Simulation summary

Calculations on a-Te42As31Ge27 with r2SCAN+rVV10 (remark: a learned potential made the glass) yield a vibrational entropy (300 K) of 5.21 k_B per atom and a zero point energy E_ZP of 23.7 meV/atom.

With r²SCAN, we obtain for ScPt9Ga2 (P4/mmm, No. 123) an energy above hull (E_hull) of 7 meV/atom, an atomisation energy per atom of 5.76 eV/atom, a density of states at the Fermi energy of 0.65 per eV per atom, a bare linear specific-heat coefficient γ_b of 18.4 mJ/(mol K²), a mass density of 17.65 g cm⁻³ and a spin-orbit-corrected formation energy per atom of -0.654 eV/atom.

Calculations on ZrWMoN2 (Cc, No. 9) with PBEsol+DMFT yield an electronic specific-heat coefficient γ of 4.630 mJ/(mol K²).

With r²SCAN, we obtain for Ba5LaPd4 (C2/m, No. 12) an energy above hull (E_hull) of 45 meV/atom, an atomisation energy per atom of 3.57 eV/atom, a density of states at the Fermi energy of 0.54 per eV per atom, a bare linear specific-heat coefficient γ_b of 12.8 mJ/(mol K²) and a mass density of 5.36 g cm⁻³.

Calculations on LaTi2Ga2 (I4/mmm, No. 139) with PBEsol+DMFT yield an electronic specific-heat coefficient γ of 30.815 mJ/(mol K²).

Calculations on BaAgAuS2 (Cmme, No. 67) with r²SCAN yield a heat capacity at constant volume (50 K) of 65.0 J/(mol K), a heat capacity at constant volume (100 K) of 94.5 J/(mol K), a heat capacity at constant volume (200 K) of 114.0 J/(mol K), a heat capacity at constant volume (298 K) of 119.5 J/(mol K), a heat capacity at constant volume (600 K) of 123.5 J/(mol K) and a heat capacity at constant volume (1000 K) of 124.0 J/(mol K).

Calculations on NbSn2 (I4/mmm) with PBEsol+DMFT yield an electronic specific-heat coefficient γ of 2.940 mJ/(mol K²).

Calculations on the Cu2Al3 IMC with r²SCAN yield a relative volume of formation of 2.93 %, a formation energy relative to the pure elements of -93.0 kJ/mol and a ΔE vs. competing phases of -0.90 kJ/mol.

Calculations on Hf3Co2 (Immm, No. 71) with r²SCAN yield an energy above hull (E_hull) of 171 meV/atom, an atomisation energy per atom of 5.87 eV/atom, a density of states at the Fermi energy of 0.96 per eV per atom, a bare linear specific-heat coefficient γ_b of 11.30 mJ/(mol K²), a mass density of 12.78 g cm⁻³ and a spin-orbit-corrected formation energy per atom of -0.170 eV/atom.

Calculations on FeSi (R-3m, No. 166) with PBEsol+DMFT yield an electronic specific-heat coefficient γ of 1.938 mJ/(mol K²). When FeSi (cubic, P213) is measured, the Sommerfeld coefficient is 5.1 mJ/(mol K²) (linear term below 0.1 K, from defect-induced carriers).

With a learned potential, quasi-harmonic to first order, at constant pressure, on a structure that the potential relaxed and DFT didn't, we obtain for Li4Ni3Co(PO4)4 (Pm) a molar heat capacity C_p at 300 K using a machine-learning force field of 476 J/(mol K).

Calculations on Ag2GeS3 (Cmc2_1, No. 36) with r²SCAN yield a S_vib(50 K) of 48.6 J/(mol K), a S_vib(100 K) of 99.0 J/(mol K), a S_vib(200 K) of 175.2 J/(mol K), a S_vib(298 K) of 228.0 J/(mol K), a S_vib(600 K) of 328.2 J/(mol K) and a S_vib(1000 K) of 403.8 J/(mol K). When it is measured, the standard entropy is 239.1 J/(mol K) (298 K, EMF).

With r²SCAN, we obtain for V3W3Ge2 (R32) an energy above hull (E_hull) of 32 meV/atom, an atomisation energy per atom of 5.93 eV/atom, a density of states at the Fermi energy of 0.38 per eV per atom, a bare linear specific-heat coefficient γ_b of 7.28 mJ/(mol K²), a mass density of 12.42 g cm⁻³ and a spin-orbit-corrected formation energy per atom of -0.208 eV/atom.

Calculations on Ca2MgTe3 (P-3m1, No. 164) with PBEsol yield a constant-pressure heat capacity (Cp) at 300 K of 147.78 J/(mol K), a standard entropy at 298.15 K of 242.58 J/(mol K), an orientationally averaged refractive index in the long-wavelength limit of 2.725 and a birefringence n_∥ − n_⊥ relative to the optic axis of 0.005.

Calculations on Zn2AlO2N (Cmc2_1, No. 36) with r²SCAN yield a S_vib(50 K) of 6.0 J/(mol K), a S_vib(100 K) of 25.2 J/(mol K), a S_vib(200 K) of 69.0 J/(mol K), a S_vib(298 K) of 107.4 J/(mol K), a S_vib(600 K) of 195.0 J/(mol K) and a S_vib(1000 K) of 267.0 J/(mol K).

Calculations on Zn3BeSe4 (P-43m, No. 215) with r²SCAN yield a heat capacity at constant volume (50 K) of 56.0 J/(mol K), a heat capacity at constant volume (100 K) of 117.6 J/(mol K), a heat capacity at constant volume (200 K) of 166.4 J/(mol K), a heat capacity at constant volume (298 K) of 182.4 J/(mol K), a heat capacity at constant volume (600 K) of 195.2 J/(mol K) and a heat capacity at constant volume (1000 K) of 197.6 J/(mol K).